Task: estimate the r2SCAN+rVV10 result for SrZn$_{2}$P$_{2}$(10$\bar{1}$1) with an Ag(111) overlayer, coincidence cell 4 (remark: this method failed a lab check: work of separation).
Answer: ideal work of separation 1.04 J/m²

Q: What does r2SCAN+rVV10 give for P21/c Pd7Se2(001) on Fm-3m HgF2(100) (remark: this method failed a lab check: work of separation)?
A: The ideal work of separation is 1.57 J/m².

Q: What does r2SCAN+rVV10 give for Pm-3m ScPt(110) on Fd-3m LiZn(100)?
A: The ideal work of separation is 1.83 J/m², the minimum atom–atom distance between film and substrate is 2.45 Å and the work function of ScPt minus that of LiZn is 0.34 eV.

Q: What does r2SCAN+rVV10 give for MnGa(001) with a Pb(100) overlayer?
A: The ideal work of separation is 1.92 J/m² and the minimum atom–atom distance between film and substrate is 2.75 Å.

Task: estimate the r2SCAN+rVV10 result for InN(11$\bar{2}$0) with a SnS$_{2}$(0001) overlayer, coincidence cell 3.
Answer: ideal work of separation 0.363 J/m², minimum atom–atom distance between film and substrate 2.82 Å and interfacial dipole shift 0.0228 eV

Task: estimate the r2SCAN+rVV10 result for Co(0001) on La2O3(0001) (A-type sesquioxide structure) (remark: this method failed a lab check: a work of adhesion's change between two substrates).
Answer: ideal work of separation 1.23 J/m², work of adhesion W$_{ad}$ (at most 2γ_metal) 1.23 J/m² and equilibrium contact angle 121 deg

Q: What does r2SCAN+rVV10 give for BaSnO$_{3}$(110) with a Cu(110) overlayer, coincidence cell 2 (remark: this method failed a lab check: work of separation)?
A: The ideal work of separation is 1.78 J/m².

Task: estimate the r2SCAN+rVV10 result for SnTe(110) with an AlGaAs$_{2}$(112) [zincblende (110)] overlayer.
Answer: ideal work of separation 0.48 J/m², minimum atom–atom distance between film and substrate 2.65 Å and interfacial dipole shift 0.40 eV

Q: What does r2SCAN+rVV10 give for Fe(110) on Ni$_{2}$Si(101)?
A: The ideal work of separation is 4.48 J/m², the work of adhesion W$_{ad}$ (at most 2γ_metal) is 4.48 J/m², the equilibrium contact angle is 55 deg and the metal–substrate distance is 1.78 Å.

Q: What does r2SCAN+rVV10 give for hexagonal BN(0001) with an Ag$_{3}$Sn(001) overlayer (remark: this method failed a lab check: work of separation)?
A: The ideal work of separation is 0.365 J/m².

Q: What does r2SCAN+rVV10 give for P63mc GaN(10-10) on I-42d MgGeAs2(100)?
A: The ideal work of separation is 1.59 J/m², the minimum atom–atom distance between film and substrate is 1.98 Å and the interfacial dipole shift is 0.68 eV.

Task: estimate the r2SCAN+rVV10 result for cubic ZnS(110) with a Rh(110) overlayer (remark: this method failed a lab check: work of separation).
Answer: ideal work of separation 2.38 J/m²

Q: What does r2SCAN+rVV10 give for NbSi₂(101̄0) [P6₂22]/K₂PtCl₆(110) [Fm3̄m] (remark: this method failed a lab check: work of separation)?
A: The ideal work of separation is 1.46 J/m².

Q: What does r2SCAN+rVV10 give for YOF(0001) with a Cr$_{2}$AlC(0001) overlayer (remark: this method failed a lab check: work of separation)?
A: The ideal work of separation is 0.695 J/m².

Q: What does r2SCAN+rVV10 give for Cu(100) with a NiAl(110) overlayer, coincidence cell 2?
A: The ideal work of separation is 3.22 J/m², the minimum atom–atom distance between film and substrate is 2.35 Å and the work function of NiAl minus that of Cu is 0.319 eV.

Task: estimate the r2SCAN+rVV10 result for Cu(111) on Y$_{2}$O$_{3}$(110) (remark: this method failed a lab check: a work of adhesion's change between two substrates).
Answer: ideal work of separation 1.13 J/m², work of adhesion W$_{ad}$ (at most 2γ_metal) 1.13 J/m² and equilibrium contact angle 113 deg

Q: What does r2SCAN+rVV10 give for I4/m Zr5Te4(100) on P4/mmm MnIr(110)?
A: The ideal work of separation is 2.26 J/m², the minimum atom–atom distance between film and substrate is 2.54 Å and the work function of Zr$_{5}$Te$_{4}$ minus that of MnIr is -1.39 eV.

Q: What does r2SCAN+rVV10 give for Ba$_{3}$MgNb$_{2}$O$_{9}$(11$\bar{2}$0) with an AlF$_{3}$(11$\bar{2}$0) overlayer?
A: The ideal work of separation is 1.65 J/m², the minimum atom–atom distance between film and substrate is 1.80 Å and the interfacial dipole shift is 3.17 eV.

Task: estimate the r2SCAN+rVV10 result for P-4m2 HgCdTe2(100) [zincblende (110)] on P63mc CdSe(10-10).
Answer: ideal work of separation 0.26 J/m², minimum atom–atom distance between film and substrate 2.77 Å and interfacial dipole shift -0.40 eV

Task: estimate the r2SCAN+rVV10 result for YAlO$_{3}$(110) with a Ti$_{2}$O$_{3}$(0001) overlayer (remark: this method failed a lab check: work of separation).
Answer: ideal work of separation 2.00 J/m²

Q: What does r2SCAN+rVV10 give for t-HfO$_{2}$(001) with a LuN(100) overlayer?
A: The ideal work of separation is 1.71 J/m², the minimum atom–atom distance between film and substrate is 2.14 Å and the interfacial dipole shift is -2.61 eV.

Q: What does r2SCAN+rVV10 give for Os(0001) on TaN-terminated Ta$_{2}$N($\bar{1}$2$\bar{1}$1)?
A: The ideal work of separation is 5.12 J/m², the work of adhesion W$_{ad}$ (at most 2γ_metal) is 5.12 J/m², the equilibrium contact angle is 66.1 deg and the metal–substrate distance is 2.18 Å.

Q: What does r2SCAN+rVV10 give for MgAl$_{2}$O$_{4}$(110) with a cubic La$_{2}$O$_{3}$(110) overlayer?
A: The ideal work of separation is 1.36 J/m², the minimum atom–atom distance between film and substrate is 1.79 Å and the interfacial dipole shift is -1.74 eV.

Q: What does r2SCAN+rVV10 give for PrAlO$_{3}$(10$\bar{1}$1) with a Be$_{2}$C(111) overlayer?
A: The ideal work of separation is 1.30 J/m², the minimum atom–atom distance between film and substrate is 1.61 Å and the interfacial dipole shift is 1.25 eV.

Q: What does r2SCAN+rVV10 give for Bi(01$\bar{1}$2) with a tetragonal MoO$_{2}$(100) overlayer?
A: The ideal work of separation is 0.489 J/m², the minimum atom–atom distance between film and substrate is 2.76 Å and the work function of MoO$_{2}$ minus that of Bi is 2.02 eV.

Task: estimate the r2SCAN+rVV10 result for CaCd$_{2}$Sb$_{2}$(10$\bar{1}$1) with a HfGeO$_{4}$(103) overlayer.
Answer: ideal work of separation 1.67 J/m², minimum atom–atom distance between film and substrate 2.18 Å and interfacial dipole shift 1.89 eV

Task: estimate the r2SCAN+rVV10 result for P-4m2 InGaAs2(100) [zincblende (110)] on Pbam Bi2Al4O9(100), fit 2.
Answer: ideal work of separation 0.717 J/m², minimum atom–atom distance between film and substrate 2.06 Å and interfacial dipole shift 1.61 eV

Q: What does r2SCAN+rVV10 give for In(101) on Ta-terminated tungsten carbide-type TaN(10$\bar{1}$1)?
A: The ideal work of separation is 2.68 J/m², the work of adhesion W$_{ad}$ (at most 2γ_metal) is 1.03 J/m², the equilibrium contact angle is 0 deg and the metal–substrate distance is 2.47 Å.

Task: estimate the r2SCAN+rVV10 result for P63/mmc Ti3AlC2(0001) on P63/mmc C(0001), fit 2.
Answer: ideal work of separation 2.18 J/m², minimum atom–atom distance between film and substrate 2.20 Å and work function of Ti$_{3}$AlC$_{2}$ minus that of C 0.217 eV

Task: estimate the r2SCAN+rVV10 result for ThGe(100) with an α-W(110) overlayer.
Answer: ideal work of separation 3.40 J/m², minimum atom–atom distance between film and substrate 2.55 Å and work function of W minus that of ThGe 1.09 eV

Task: estimate the r2SCAN+rVV10 result for R-3m KLaS2(10-14) on Fd-3m Ge(100).
Answer: ideal work of separation 0.727 J/m², minimum atom–atom distance between film and substrate 2.40 Å and interfacial dipole shift -1.54 eV

Task: estimate the r2SCAN+rVV10 result for Tc(0001) with a PdCoO$_{2}$(01$\bar{1}$5) overlayer.
Answer: ideal work of separation 3.25 J/m², minimum atom–atom distance between film and substrate 2.22 Å and work function of PdCoO$_{2}$ minus that of Tc -0.55 eV